First-principles data

In2O3 (P-3m1)
functional: PET-OMat-S (machine-learned potential)
conventional cell volume: 65.17 Å³
number of atoms in the cell: 5

Nb2CP (P63/mmc)
functional: r2SCAN
conventional cell volume: 109.3 Å³
number of formula units Z: 2

BeZn4Te5 (I-4)
functional: PBEsol
conventional cell volume (Z = 2): 533.0 Å³
volume per atom: 26.65 Å³

TaMoW2 (Pmmm)
functional: optB88-vdW
conventional cell volume (Z = 1): 65.88 Å³

tetragonal Au2LaSi2 (I4/mmm)
functional: PBE
conventional cell volume: 198.2 Å³
number of formula units Z: 2

monoclinic Ga2Se2S (Cc)
functional: r2SCAN
conventional cell volume (Z = 4): 487.6 Å³

orthorhombic TiZrSi4 (Amm2)
functional: CHGNet 0.3.0 (machine-learned potential)
conventional cell volume (12 atoms): 187.2 Å³

hexagonal Cu6RhIr (P-6m2)
functional: PET-OMAD-S (machine-learned potential)
conventional cell volume: 96.23 Å³
number of atoms in the cell: 8